First-principles data

SnSi$_3$C (R3m, No. 160), V$_{Si}^{0}$ (site 6 of 6), supercell size: 40 atoms, reference: pure elements by DFT-PBEsol -> defect formation energy -1.06 eV